Compound, Symmetry, Case, Theory, Remark, Theoretical E_gap [eV], measured
SnPtSSe3, P3m1, +1.5% shear strain between [0001] and [11-20], r2SCAN+rVV10, -, 0.45, -
Ti4Y3HoO14, C2/c, -, hybrid DFT (HSE06), 4f levels left out, 4.49, -
Rb2SrPaS4, P2/m, -, hybrid DFT (HSE06), -, 1.95, -
CuPt-ordered GaInAs2, -, -, r2SCAN+rVV10, -, 0.16, "Ga0.5In0.5As (alloy, F-43m): band gap 0.75 eV"